crystal; symmetry; method; n_i at 900 K [per cm³]
SrGaSbO; P63mc; HSE06 + spin-orbit coupling; 6.8e+15